Task: estimate the GGA-PBEsol result for Al6 Mo1 Ti4 W1 (Cm).
Answer: cell volume V 369.7 Å³ and number of formula units Z 2

Task: estimate the r²SCAN result for Co3 Nb1 Pd4 (P4/mmm).
Answer: cell volume V 110.4 Å³, number of formula units Z 1 and volume per atom 13.80 Å³

Task: estimate the EAM (force field) result for Ag3 Au2 Ni4 (C2/m).
Answer: cell volume 263.6 Å³ and number of atoms in the cell 18

Q: What does r²SCANh give for Al2 La1 N3 (Cmc2₁)?
A: The conventional cell volume is 314.6 Å³, the number of atoms in the cell is 24 and the volume per atom is 13.11 Å³.

Task: estimate the PBE+D3(BJ) result for Se2 Si1 (C2/c).
Answer: conventional cell volume (Z = 4) 322.1 Å³

Q: What does HSE give for Pb5 S6 Zn1 (P3̄m1)?
A: The unit cell volume is 296.3 Å³ and the number of atoms in the cell is 12.

Q: What does r²SCAN give for KNa2BP2 (I4/mmm)?
A: The unit cell volume is 307.5 Å³ and the number of atoms in the cell is 12.

Task: estimate the GGA-PBEsol result for Ge1 N1 Sc4 Sn1 (Cmcm).
Answer: conventional cell volume (28 atoms) 528.2 Å³

Task: estimate the AM05 result for Ru1 Se1 Te1 Zr6 (P6̄).
Answer: unit cell volume 180.9 Å³, number of formula units Z 1 and volume per atom 20.10 Å³

Q: What does GGA-PBEsol give for Ge1 In5 S4 (I4/m)?
A: The unit cell volume is 435.2 Å³ and the number of formula units Z is 2.

Task: estimate the HSE result for Cu1 Si1 Y1 (P6̄2m).
Answer: unit cell volume 163.7 Å³ and number of atoms in the cell 9

Task: estimate the GGA-PBE result for O7 Sr3 Zr2 (I4/mmm).
Answer: volume of the unit cell 365.7 Å³ and number of formula units Z 2

Task: estimate the r²SCAN result for ordered GaAs₀.₆Sb₀.₄ (I4̄m2).
Answer: unit cell volume (20 atoms) 502.2 Å³

Q: What does r²SCAN+U+rVV10 give for Br6 Rb1 Sr1 V1 (P3̄1c)?
A: The volume of the unit cell is 648.7 Å³, the number of formula units Z is 2 and the volume per atom is 36.04 Å³.

Task: estimate the r²SCAN result for Tl2MnSnTe4 (I-42m).
Answer: conventional cell volume 532.9 Å³, number of formula units Z 2 and volume per atom 33.30 Å³

Task: estimate the r²SCAN+rVV10 result for Bi1 Sb1 Te4 (P2/m).
Answer: unit cell volume (Z = 1) 197.9 Å³

Task: estimate the PET-MAD-S 1.6 (machine-learned potential) result for Ag3 Rh1 Zn4 (P4/mmm).
Answer: unit-cell volume (8 atoms) 119.9 Å³

Q: What does r²SCAN+U give for Ag1 Fe1 Ge2 O6 (C2/c)?
A: The volume of the unit cell is 483.6 Å³, the number of atoms in the cell is 40 and the volume per atom is 12.09 Å³.

Q: What does r²SCAN give for Au1 Ge3 La2 (Imm2)?
A: The volume of the conventional unit cell (Z = 2) is 286.9 Å³.

Task: estimate the GGA-PBE result for ScNi2 (Fd-3m).
Answer: conventional cell volume (24 atoms) 330.5 Å³

Task: estimate the r²SCAN result for Cd1 F6 Na1 Sc1 (P4₂nm).
Answer: volume of the unit cell (18 atoms) 255.2 Å³ and volume per atom 14.18 Å³

Task: estimate the SevenNet-0 (machine-learned potential) result for cristobalite-type BPO4 (I-4).
Answer: unit cell volume 132.4 Å³, number of atoms in the cell 12 and volume per atom 11.03 Å³

Task: estimate the r²SCAN+D4 result for Br2 I2 Nb1 (P1̄).
Answer: cell volume 338.8 Å³, number of formula units Z 2 and volume per atom 33.88 Å³

Q: What does r²SCAN give for MgYAlSi2 (P3m1)?
A: The cell volume V (5 atoms) is 106.5 Å³ and the volume per atom is 21.29 Å³.

Q: What does MACE-MPA-0 (machine-learned potential) give for Pb1 Si1 Sr1 (Pnma)?
A: The cell volume V is 344.5 Å³ and the number of formula units Z is 4.

Task: estimate the PET-OMAD-S (machine-learned potential) result for Cd2 Mg1 S3 (Imm2).
Answer: conventional cell volume (Z = 2) 287.5 Å³

Task: estimate the HISS result for C15 NbCr₂.
Answer: cell volume V (Z = 8) 320.7 Å³

Task: estimate the GGA-PBEsol result for Hg2 Pb1 Se6 Zn3 (Pmm2).
Answer: unit cell volume 321.6 Å³, number of formula units Z 1 and volume per atom 26.80 Å³

Task: estimate the r²SCAN result for CsCaAuHg3 (P21/m).
Answer: cell volume V (12 atoms) 381.1 Å³

Task: estimate the GGA-PBEsol result for Al1 Cu1 S2 (R3̄m).
Answer: cell volume (hexagonal axes) 218.9 Å³, number of formula units Z 3 and volume per atom 18.24 Å³

Task: estimate the r²SCAN+SOC result for Mo2 W1 (P1̄).
Answer: cell volume V 94.43 Å³ and number of formula units Z 2

Q: What does PET-OMat-S (machine-learned potential) give for Li2Ag (P6/mmm)?
A: The cell volume V is 48.81 Å³, the number of atoms in the cell is 3 and the volume per atom is 16.27 Å³.